Calculated properties

MS0 run on BaNi2Pb2O7 [I4/mmm], cell parameters taken from BaNi2Sn2O7 finished: magnetic moment per atom = 0.33 μB per atom
DFT (r2SCAN) run on FeV2S4 [P1] finished: magnetic moment per atom = 0.00 μB per atom
DFT (r2SCAN) run on Hf2MnCo2 [Immm] finished: magnetic moment per atom = 0.00 μB per atom
DFT (r2SCAN) run on YAlH6 [R-3m] finished: magnetic moment per atom = 0.00 μB per atom
HSE12s run on MoCo3B2 [P6/mmm], on the lattice of NbCo3B2 (remark: doubtful) finished: magnetic moment per atom = 0.99 μB per atom
r²SCAN+rVV10 run on C22H24Eu2O16 [P-1] finished: magnetic moment per atom = 0.09 μB per atom
DFT (r2SCAN) run on Chevrel phase NpMo6Se8 finished: magnetic moment per atom = 0.00 μB per atom
DFT (r2SCAN) run on Mn2AgAl3 [P4/mmm] finished: magnetic moment per atom = 0.87 μB per atom
DFT (r2SCAN) run on Ba8Pt2Ag3 [C2/m] finished: magnetic moment per atom = 0.06 μB per atom
optPBE-vdW run on Ru2Co [P6_3/mmc], cell parameters taken from Fe2Co finished: magnetic moment per atom = 0.31 μB per atom
DFT (r2SCAN) run on Cs5ZrTiF13 [P3m1] finished: magnetic moment per atom = 0.00 μB per atom
DFT (r2SCAN) run on Sc4HfTiIn6 [I4/mmm] (remark: doubtful: two programs disagree under PBEsol) finished: magnetic moment per atom = 0.28 μB per atom